* Sn2Ni2TaY (Pmn2_1, #31): r²SCAN energy above the ground-state hull 0.0 meV atom⁻¹, E_coh 5.18 eV atom⁻¹, density ρ 8.92 g/cm^3, E_form (SOC) -0.525 eV atom⁻¹
* C14H18O12S2Zn (P-1): r2SCAN+rVV10 energy above the ground-state hull 162 meV atom⁻¹, E_coh 4.71 eV atom⁻¹, density ρ 1.97 g/cm^3
* C10H8ClCuN2S (P-1, #2): r2SCAN+rVV10 energy above the ground-state hull 254 meV atom⁻¹, E_coh 4.99 eV atom⁻¹, density ρ 1.91 g/cm^3
* chalcopyrite silver selenogallate: r2SCAN+rVV10 energy above the ground-state hull 0.0 meV atom⁻¹, E_coh 3.42 eV atom⁻¹, density ρ 5.69 g/cm^3; vs experiment: cohesive energy 3.651 eV per atom (mass spectrometry), density 5.7 g/cm³ (chalcopyrite, 298 K)
* RhMnRbCl6 (P312, #149): r2SCAN+U+rVV10 energy above the ground-state hull 36 meV atom⁻¹, density ρ 3.01 g/cm^3
* Sn2CdBeAs4 (I-4, #82): r2SCAN+rVV10 energy above the ground-state hull 22 meV atom⁻¹, E_coh 3.25 eV atom⁻¹, density ρ 5.51 g/cm^3, E_form (SOC) -0.195 eV atom⁻¹
* ZrTl2Te3 (P2_1/m, #11): r2SCAN+rVV10 energy above the ground-state hull 0.0 meV atom⁻¹, E_coh 3.75 eV atom⁻¹, density ρ 7.39 g/cm^3, E_form (SOC) -0.671 eV atom⁻¹
* CdICl (P2_1/m, #11): r2SCAN+rVV10 energy above the ground-state hull 16 meV atom⁻¹, E_coh 2.42 eV atom⁻¹, density ρ 4.83 g/cm^3, E_form (SOC) -1.045 eV atom⁻¹
* kurgantaite (SrCaB5O9Cl·H2O): r²SCAN energy above the ground-state hull 0.0 meV atom⁻¹, E_coh 6.05 eV atom⁻¹, density ρ 3.02 g/cm^3
* V2MnSe4 (C2/m, #12): r²SCAN energy above the ground-state hull 1 meV atom⁻¹, E_coh 4.23 eV atom⁻¹, density ρ 5.57 g/cm^3
* Ga2Te2Se (Imm2, #44): r2SCAN+rVV10 energy above the ground-state hull 17 meV atom⁻¹, E_coh 3.23 eV atom⁻¹, density ρ 5.36 g/cm^3, E_form (SOC) -0.468 eV atom⁻¹
* Ba2CuO2F2 (I4/mmm): r2SCAN+U energy above the ground-state hull 74 meV atom⁻¹, density ρ 5.74 g/cm^3
* CaMn2O6 (C2/m): r2SCAN+U energy above the ground-state hull 176 meV atom⁻¹, density ρ 3.85 g/cm^3
* Sn5Na2Br12 (C2/m, #12): r2SCAN+rVV10 energy above the ground-state hull 68 meV atom⁻¹, E_coh 2.94 eV atom⁻¹, density ρ 4.16 g/cm^3, E_form (SOC) -0.959 eV atom⁻¹
* Ruddlesden-Popper Zr3Ba4S10 (I4/mmm, #139): r2SCAN+rVV10 energy above the ground-state hull 13 meV atom⁻¹, E_coh 5.57 eV atom⁻¹, density ρ 4.27 g/cm^3
* Ba5OSe4 (I4, #79): r2SCAN+rVV10 energy above the ground-state hull 85 meV atom⁻¹, E_coh 4.88 eV atom⁻¹, density ρ 5.09 g/cm^3
* Dy5C2Br9 (P2_1/c, #14): r2SCAN+rVV10 (remark: 4f levels left out) energy above the ground-state hull 0.0 meV atom⁻¹, density ρ 5.79 g/cm^3
* CuSbP2O8 (P2_1/m, #11): r²SCAN energy above the ground-state hull 105 meV atom⁻¹, E_coh 4.79 eV atom⁻¹, density ρ 4.22 g/cm^3, E_form (SOC) -1.793 eV atom⁻¹
* AlMgKCl6 (P-31c, #163): r2SCAN+rVV10 energy above the ground-state hull 43 meV atom⁻¹, E_coh 3.69 eV atom⁻¹, density ρ 2.18 g/cm^3
* AlCsSiO4 (Pna2_1, #33): r²SCAN energy above the ground-state hull 0.0 meV atom⁻¹, E_coh 5.94 eV atom⁻¹, density ρ 3.65 g/cm^3
* Sr11InP9 (Iba2): r2SCAN+rVV10 energy above the ground-state hull 0.0 meV atom⁻¹, E_coh 3.93 eV atom⁻¹, density ρ 3.96 g/cm^3
* In2AgSbTe2 (I-4m2, #119): r2SCAN+rVV10 energy above the ground-state hull 17 meV atom⁻¹, E_coh 2.99 eV atom⁻¹, density ρ 5.84 g/cm^3, E_form (SOC) -0.272 eV atom⁻¹
* Pb2(SeO4)F2 (C2/c): r²SCAN energy above the ground-state hull 0.0 meV atom⁻¹, E_coh 3.92 eV atom⁻¹, density ρ 7.24 g/cm^3, E_form (SOC) -1.468 eV atom⁻¹
* Sr6La2Al5Ta3O24 (R-3m): r²SCAN energy above the ground-state hull 9 meV atom⁻¹, E_coh 6.64 eV atom⁻¹, density ρ 6.69 g/cm^3, E_form (SOC) -3.423 eV atom⁻¹